First-principles data

Compound & Space group & Theory & Result \\
\hline
La2Mn12P7 & P-6 & r²SCAN & E_above_hull 24 meV/atom; E_coh per atom 4.07 eV atom⁻¹; electronic DOS g(E_F) 0.55 per eV per atom; unrenormalised electronic heat capacity coefficient 27.1 mJ/(mol K²); density 6.06 g/cm^3 \\
Zr3C & Immm & r²SCAN & E_above_hull 95 meV/atom; E_coh per atom 6.63 eV atom⁻¹; electronic DOS g(E_F) 0.79 per eV per atom; unrenormalised electronic heat capacity coefficient 7.48 mJ/(mol K²); density 6.14 g/cm^3 \\
Ti2MnCo & P4/mmm & r²SCAN & E_above_hull 23 meV/atom; E_coh per atom 4.60 eV atom⁻¹; electronic DOS g(E_F) 0.41 per eV per atom; unrenormalised electronic heat capacity coefficient 3.92 mJ/(mol K²); density 6.70 g/cm^3 \\
MgNi2Sn & P63/mmc & r²SCAN & E_above_hull 11 meV/atom; E_coh per atom 3.81 eV atom⁻¹; electronic DOS g(E_F) 0.46 per eV per atom; unrenormalised electronic heat capacity coefficient 4.36 mJ/(mol K²); density 7.28 g/cm^3; energy of formation including the spin-orbit interaction -0.235 eV atom⁻¹ \\
CoRhGa2 & P4/mmm & r²SCAN & E_above_hull 7 meV/atom; E_coh per atom 4.41 eV atom⁻¹; electronic DOS g(E_F) 0.34 per eV per atom; unrenormalised electronic heat capacity coefficient 3.24 mJ/(mol K²); density 9.88 g/cm^3 \\
TiNi2 & I4/mmm & r²SCAN & E_above_hull 68 meV/atom; E_coh per atom 5.04 eV atom⁻¹; electronic DOS g(E_F) 0.78 per eV per atom; unrenormalised electronic heat capacity coefficient 5.49 mJ/(mol K²); density 7.52 g/cm^3 \\
ScZr2TiN4 & P2/m & r²SCAN & E_above_hull 49 meV/atom; E_coh per atom 6.88 eV atom⁻¹; electronic DOS g(E_F) 0.35 per eV per atom; unrenormalised electronic heat capacity coefficient 6.48 mJ/(mol K²); density 6.12 g/cm^3 \\
La2MgGe6 & C2/m & r²SCAN & E_above_hull 0.0 meV/atom; E_coh per atom 4.23 eV atom⁻¹; electronic DOS g(E_F) 0.19 per eV per atom; unrenormalised electronic heat capacity coefficient 4.05 mJ/(mol K²); density 6.01 g/cm^3 \\
Ba4InSn & C2/c & r²SCAN & E_above_hull 83 meV/atom; E_coh per atom 2.82 eV atom⁻¹; electronic DOS g(E_F) 0.41 per eV per atom; unrenormalised electronic heat capacity coefficient 5.82 mJ/(mol K²); density 4.36 g/cm^3; energy of formation including the spin-orbit interaction -0.524 eV atom⁻¹ \\
ordered Hf0.5Zr0.5 & P-6m2 & r²SCAN & E_above_hull 31 meV/atom; E_coh per atom 6.02 eV atom⁻¹; electronic DOS g(E_F) 0.68 per eV per atom; unrenormalised electronic heat capacity coefficient 1.60 mJ/(mol K²); density 9.77 g/cm^3; energy of formation including the spin-orbit interaction 0.006 eV atom⁻¹ \\
NpCuAsH & P4/nmm & r²SCAN & E_above_hull 0.0 meV/atom; E_coh per atom 4.10 eV atom⁻¹; electronic DOS g(E_F) 0.04 per eV per atom; unrenormalised electronic heat capacity coefficient 0.44 mJ/(mol K²); density 10.38 g/cm^3; energy of formation including the spin-orbit interaction -0.679 eV atom⁻¹ \\
Ti2MnPt2CuGa2 & P-4m2 & r²SCAN & E_above_hull 79 meV/atom; E_coh per atom 4.82 eV atom⁻¹; electronic DOS g(E_F) 0.47 per eV per atom; unrenormalised electronic heat capacity coefficient 8.80 mJ/(mol K²); density 10.65 g/cm^3; energy of formation including the spin-orbit interaction -0.620 eV atom⁻¹ \\
Tm5Sb3 & P63/mcm & r2SCAN+rVV10 & E_above_hull 0.0 meV/atom; electronic DOS g(E_F) 0.67 per eV per atom; unrenormalised electronic heat capacity coefficient 12.72 mJ/(mol K²); density 9.79 g/cm^3; total magnetic moment without the 4f contribution 0.74 μB per formula unit; energy of formation including the spin-orbit interaction -1.041 eV atom⁻¹ \\
Ti8VSn2 & Immm & r²SCAN & E_above_hull 68 meV/atom; E_coh per atom 4.61 eV atom⁻¹; electronic DOS g(E_F) 0.70 per eV per atom; unrenormalised electronic heat capacity coefficient 18.3 mJ/(mol K²); density 5.69 g/cm^3; energy of formation including the spin-orbit interaction -0.184 eV atom⁻¹ \\
ScNi9Al2 & P4/mmm & r²SCAN & E_above_hull 12 meV/atom; E_coh per atom 4.83 eV atom⁻¹; electronic DOS g(E_F) 0.59 per eV per atom; unrenormalised electronic heat capacity coefficient 16.8 mJ/(mol K²); density 7.60 g/cm^3 \\
Hf2Pd2Cu2InGa & P-4m2 & r²SCAN & E_above_hull 56 meV/atom; E_coh per atom 4.74 eV atom⁻¹; electronic DOS g(E_F) 0.34 per eV per atom; unrenormalised electronic heat capacity coefficient 6.48 mJ/(mol K²); density 11.35 g/cm^3; energy of formation including the spin-orbit interaction -0.494 eV atom⁻¹ \\